With r²SCAN, we obtain for Au4Ag2Cd2Sn in C2/m a conventional cell volume (18 atoms) of 346.8 Å³.
Calculations on Sc2O2Se in I4/mmm with RPBE yield a unit cell volume (Z = 2) of 154.4 Å³.
Calculations on CsSr2AsI2 in P-6m2 with PET-MAD-S 1.6 (machine-learned potential) yield a cell volume V (6 atoms) of 245.0 Å³.
Calculations on SiTeSe in I212121 with r2SCAN+rVV10 yield a unit cell volume of 353.6 Å³, a number of atoms in the cell of 12 and a volume per atom of 29.47 Å³.
Calculations on rock-salt TiC with MACE-MPA-0 (a learned potential that was trained on PBE), at its own relaxed structure and not DFT's yield a unit-cell volume of 81.36 Å³ and a number of atoms in the cell of 8.
With GGA-PBEsol, we obtain for TaWMo3 in Cm a cell volume V of 158.2 Å³ and a number of atoms in the cell of 10.
Calculations on Ge2BiAsSe5 in Cm with r²SCAN yield a unit cell volume of 485.4 Å³ and a number of formula units Z of 2.
With r2SCAN+U, we obtain for NiGaO3 in Ibca a unit-cell volume (Z = 16) of 776.8 Å³.
With HSEsol, we obtain for PbBeSnTe3 in Imm2 a cell volume V of 335.3 Å³ and a number of atoms in the cell of 12.
Calculations on CuNbO3 in C2/m with MACE-MPA-0 (machine-learned potential) yield a unit-cell volume (Z = 4) of 318.8 Å³.
Calculations on GeO2 in P-31m with r²SCAN yield a unit-cell volume of 82.17 Å³, a number of atoms in the cell of 9 and a volume per atom of 9.130 Å³.
With r²SCAN, we obtain for Cd5OTe4 in I-4m2 a volume of the unit cell of 603.2 Å³, a number of atoms in the cell of 20 and a volume per atom of 30.16 Å³.
With r²SCAN, we obtain for TiSi2 in I4/mmm a cell volume V of 84.42 Å³ and a number of atoms in the cell of 6.
With MACE-MPA-0 (machine-learned potential), we obtain for Ti3Ru4Al in Pmmm a unit cell volume of 114.6 Å³ and a number of formula units Z of 1.
Calculations on K2HgSnSe4 in I-42m with r²SCAN yield a unit cell volume (16 atoms) of 465.1 Å³.
With r²SCAN, we obtain for Zr6ZnN in R-3 a unit cell volume (hexagonal axes) of 476.2 Å³, a number of formula units Z of 3 and a volume per atom of 19.84 Å³.
Calculations on CeRh3 in Pm-3m with revPBE+D3 yield a conventional cell volume (Z = 1) of 63.64 Å³ and a volume per atom of 15.91 Å³.
Calculations on La8Pd2Se2SO3 in C2/m with GGA-PBEsol yield a unit cell volume (32 atoms) of 721.5 Å³.
Calculations on CsNbS2 in P63/mmc with HSE06+D3 yield a volume of the unit cell of 168.3 Å³ and a number of atoms in the cell of 8.
With r²SCAN, we obtain for ZrTi2AuN in P4/mmm a volume of the unit cell (5 atoms) of 76.10 Å³.
Calculations on CrPdAg2 in P4/mmm with r²SCAN yield a cell volume V of 64.83 Å³, a number of formula units Z of 1 and a volume per atom of 16.21 Å³.
With r2SCAN+rVV10, we obtain for C16H14N2O3 in P-1 a conventional cell volume of 692.3 Å³ and a number of atoms in the cell of 70.
Calculations on MgCdZn2O4 in Pm with SevenNet-0 (machine-learned potential) yield a volume of the conventional unit cell (8 atoms) of 112.4 Å³.
Calculations on FeRhO3 in R-3 with r2SCAN+U yield a cell volume (hexagonal axes) of 313.5 Å³ and a number of atoms in the cell of 30.